{"compound": "Sc15Hf11N27", "space_group": "No. 156", "method": "r²SCAN+rVV10", "volume of the unit cell (Z = 1) [Å³]": 609.0}
{"compound": "TiCo2Al3", "space_group": "P4/mmm", "method": "MACE-MPA-0 (machine-learned potential)", "cell volume [Å³]": 78.48, "number of formula units Z": 1}
{"compound": "TcIrAl2", "space_group": "No. 225", "method": "DFT (r2SCAN)", "conventional cell volume (Z = 4) [Å³]": 217.4, "volume per atom [Å³]": 13.59}
{"compound": "RbPrS2", "space_group": "No. 166", "method": "DFT-PBEsol", "unit-cell volume (hexagonal axes, Z = 3) [Å³]": 337.8}
{"compound": "Co2(AsO4)Cl", "space_group": "No. 11", "method": "r²SCAN+U", "unit cell volume (16 atoms) [Å³]": 225.6}
{"compound": "Rb5KCo2O5", "space_group": "Cm", "method": "PBE+U", "unit cell volume (Z = 2) [Å³]": 599.6}
{"compound": "Co3Ru", "space_group": "Fm-3m", "method": "DFT (r2SCAN)", "cell volume (Z = 4) [Å³]": 192.8}
{"compound": "BaBiO2Cl", "space_group": "No. 63", "method": "r²SCAN+rVV10", "volume of the conventional unit cell (20 atoms) [Å³]": 430.2}
{"compound": "C10H16CoN2O4S4", "space_group": "No. 14", "method": "r²SCAN+rVV10", "unit cell volume [Å³]": 770.3, "number of formula units Z": 2}
{"compound": "ordered SrAs0.25P2.75", "space_group": "No. 1", "method": "optB88-vdW", "unit cell volume (16 atoms) [Å³]": 389.8}
{"compound": "Mo8O23", "space_group": "No. 13", "method": "r²SCAN+U", "volume of the conventional unit cell [Å³]": 888.5, "number of formula units Z": 2}
{"compound": "Zr2CoIrAs2", "space_group": "No. 6", "method": "DFT (r2SCAN)", "cell volume V [Å³]": 426.0, "number of atoms in the cell": 24}
{"compound": "Cr3Te4", "space_group": "C2/m", "method": "DFT (r2SCAN)", "cell volume (14 atoms) [Å³]": 350.8, "volume per atom [Å³]": 25.06}
{"compound": "Y4HfSi3O14", "space_group": "No. 166", "method": "DFT-PBEsol", "unit-cell volume (hexagonal axes) [Å³]": 710.3, "number of atoms in the cell": 66}
{"compound": "chalcopyrite AgAlTe2", "method": "DFT-PBE", "conventional cell volume [Å³]": 502.9, "number of formula units Z": 4}
{"compound": "TaWV2Ge2", "space_group": "No. 99", "method": "DFT (r2SCAN)", "unit cell volume (6 atoms) [Å³]": 88.83}
{"compound": "ordered Ta0.25Nb0.75CoP", "space_group": "No. 6", "method": "DFT (r2SCAN)", "conventional cell volume [Å³]": 150.6, "number of atoms in the cell": 12}
{"compound": "BaSrZr2O6", "space_group": "Fmm2", "method": "rigid-ion Morse (force field)", "remark": "doubtful: the cells may differ in a second way, such as a distortion that only some of them made, so their differences needn't come from the stated change", "volume of the conventional unit cell [Å³]": 580.7, "number of formula units Z": 4}
{"compound": "vacancy-ordered double perovskite Cs2PtI6", "method": "DFT-PBEsol", "unit cell volume [Å³]": 1437, "number of formula units Z": 4}
{"compound": "Co47PdGa16", "space_group": "No. 42", "method": "DFT (r2SCAN)", "unit cell volume [Å³]": 2949, "number of atoms in the cell": 256}
{"compound": "La3SbO", "space_group": "Pm-3m", "method": "r²SCAN+rVV10", "unit-cell volume (5 atoms) [Å³]": 125.5}
{"compound": "ordered Ba0.5Sr0.5Al4", "space_group": "No. 65", "method": "DFT-PBEsol", "unit cell volume (20 atoms) [Å³]": 447.6}
{"compound": "Sb2Br9", "space_group": "No. 164", "method": "r²SCAN+rVV10", "unit cell volume (11 atoms) [Å³]": 441.2, "volume per atom [Å³]": 40.11}
{"compound": "FeMn2As2O9", "space_group": "No. 108", "method": "PBE+U", "unit cell volume (56 atoms) [Å³]": 880.3}